{"formula": "yttrium iron germanide (YFe₂Ge₂)", "sg": "I4/mmm", "xc": "r²SCAN", "averaged Y self-IFC [N/m]": 114, "averaged Fe self-IFC [N/m]": 131, "averaged Ge self-IFC [N/m]": 169}
{"formula": "strontium copper antimonide (SrCuSb)", "sg": "P6₃/mmc", "xc": "r²SCAN+rVV10", "averaged Sr self-IFC [N/m]": 64, "averaged Cu self-IFC [N/m]": 69, "averaged Sb self-IFC [N/m]": 117}
{"formula": "gallium antimonate (GaSbO₄)", "sg": "I4₁md", "xc": "r²SCAN", "averaged Ga self-IFC [N/m]": 268, "averaged Sb self-IFC [N/m]": 585, "averaged O self-IFC [N/m]": 261}
{"formula": "lanthanum iron aluminum sulfide (La₃FeAlS₇)", "sg": "P6₃", "xc": "r²SCAN", "averaged La self-IFC [N/m]": 111, "averaged Fe self-IFC [N/m]": 65, "averaged Al self-IFC [N/m]": 217, "averaged S self-IFC [N/m]": 110}
{"formula": "magnesium germanium nitride (MgGeN₂)", "sg": "I-42d", "xc": "r²SCAN", "averaged Mg self-IFC [N/m]": 184, "averaged Ge self-IFC [N/m]": 441, "averaged N self-IFC [N/m]": 303}
{"formula": "YRhGa", "sg": "Pnma", "xc": "r²SCAN", "averaged Y self-IFC [N/m]": 101, "averaged Rh self-IFC [N/m]": 94, "averaged Ga self-IFC [N/m]": 102}
{"formula": "phosphonium bromide (PH₄Br)", "sg": "P4/nmm", "xc": "r²SCAN+rVV10", "averaged P self-IFC [N/m]": 585, "averaged H self-IFC [N/m]": 139, "averaged Br self-IFC [N/m]": 32}
{"formula": "ZnInGaSe4", "sg": "I-4", "xc": "r²SCAN+rVV10", "averaged Zn self-IFC [N/m]": 94, "averaged In self-IFC [N/m]": 147, "averaged Ga self-IFC [N/m]": 156, "averaged Se self-IFC [N/m]": 129}